According to r2SCAN meta-GGA, substitutional phosphorus next to substitutional bismuth in diamond-cubic Ge has a lowest energy found relative to the nearest-neighbour configuration for defects 4.01 Å apart in charge state +2 of -0.11 eV, a lowest energy found relative to the nearest-neighbour configuration for defects 4.71 Å apart in charge state +2 of -0.12 eV and a lowest energy found relative to the nearest-neighbour configuration for defects 5.68 Å apart in charge state +2 of -0.16 eV.

At the r2SCAN meta-GGA level, the oxygen vacancy next to zirconium at the yttrium position in cubic Y2O3 shows a lowest energy found relative to the nearest-neighbour configuration for defects 4.0 Å apart in charge state +3 of 0.06 eV, a lowest energy found relative to the nearest-neighbour configuration for defects 4.22 Å apart in charge state +3 of -0.01 eV, a lowest energy found relative to the nearest-neighbour configuration for defects 4.47 Å apart in charge state +3 of -0.08 eV, a lowest energy found relative to the nearest-neighbour configuration for defects 4.49 Å apart in charge state +3 of -0.08 eV, a lowest energy found relative to the nearest-neighbour configuration for defects 4.5 Å apart in charge state +3 of 0.03 eV and a lowest energy found relative to the nearest-neighbour configuration for defects 4.51 Å apart in charge state +3 of 0.03 eV.

At the r2SCAN meta-GGA level, oxygen at the fluorine position next to lanthanum at the calcium position in α-CaF2 shows a lowest energy found relative to the nearest-neighbour configuration for defects 4.51 Å apart in charge state 0 of 0.77 eV.

According to r2SCAN meta-GGA, the nitrogen vacancy next to beryllium at the boron position in BN in F-43m has a lowest energy found relative to the nearest-neighbour configuration for defects 2.99 Å apart in charge state +2 of 0.56 eV.